Crystal & Symmetry & System & Theory & Remark & Effective mass of electrons [m_e] & lab value \\
\hline
scandium aluminum carbide (ScAl$_3$C$_3$) & P6$_3$/mmc & - & r²SCAN+rVV10 & - & 0.39 & - \\
Ge$_2$SnN$_4$ & R3m & - & revPBE & - & 0.15 & - \\
O3-sodium cobalt oxide & R$\bar{3}$m & under biaxial strain of +0.5% in the (0001) plane & LDA (VWN) & - & 1.07 & - \\
antifluorite rubidium sulfide & - & under biaxial strain of -1.6% in the (001) plane & PBE+D3(BJ) & - & 0.34 & - \\
zinc-blende InP & F-43m & - & PBEsol & - & 0.04 & electron mass = 0.077 m_e (conductivity) \\
calcite calcium carbonate & R$\bar{3}$c & - & PBE & - & 1.81 & - \\
MgZnO2 & P4/mmm & +4.5% shear strain between [001] and [100] & PBE+D3(BJ) & - & 0.23 & - \\
zinc oxide (ZnO) & - & under biaxial strain of +1.5% in the (0001) plane & r2SCAN & - & 0.19 & unstrained ZnO (wurtzite, P63mc): electron mass = 0.24 m_e \\
gallium aluminum nitride (GaAlN$_2$) & Pmc2$_1$ & - & PBE & - & 0.25 & - \\
wolframite-type ScTaO4 & P2/c & - & LDA & - & 1.71 & - \\
manganese gallium sulfide (Mn$_2$Ga$_2$S$_5$) & P$\bar{3}$m1 & - & r2SCAN & - & 0.27 & - \\
wurtzite BeO & P63mc & at 6 GPa & PW91 & - & 0.62 & - \\
6H-silicon carbide & P6$_3$mc & - & r²SCAN+rVV10 & - & 0.50 & electron mass = 0.61 m_e (6H) \\
orthorhombic BeSiN2 & Pna21 & - & r2SCAN & - & 0.49 & - \\
GeSi$_3$ & P3m1 & (0001) in-plane biaxial strain of +1.6%, no out-of-plane cell relaxation & PBEsol & doubtful: the gap is so narrow that the bands may be inverted & 0.28 & - \\
wurtzite SiGe & P63mc & - & GFN1-xTB (tight binding) & - & 0.26 & - \\
cubic boron arsenide & F$\bar{4}$3m & at p = 10 GPa & GFN1-xTB (tight binding) & - & 0.33 & - \\
magnesium zinc oxide (MgZn$_5$O$_6$) & P31m & - & LDA & - & 0.18 & - \\
Mg4Te3Se & Cm & - & vdW-DF-C09 & - & 0.21 & - \\
tetragonal lead titanate & P4mm & (001) in-plane biaxial strain of +2%, no out-of-plane cell relaxation & PBEsol & doubtful & 0.86 & - \\
hexagonal lanthanum oxide & P$\bar{3}$m1 & - & PBEsol & doubtful & 1.26 & - \\
cubic BaSnO3 & Pm-3m & at 20 GPa & PBE+D3(BJ)+SOC & - & 0.20 & BaSnO3 (cubic perovskite, Pm-3m): electron mass = 0.36 m_e (film, 7.6e+20 carriers per cm³, heavily n-type doped, nonparabolic band) \\
Ruddlesden-Popper barium orthoplumbate & I4/mmm & - & r²SCAN+rVV10 & - & 0.47 & - \\
C & Fd-3m & -1.6% biaxial strain in the (001) plane & revPBE & - & 0.40 & unstrained C (diamond, Fd-3m): electron mass = 0.386 m_e (single crystal, conductivity, time-resolved cyclotron resonance) \\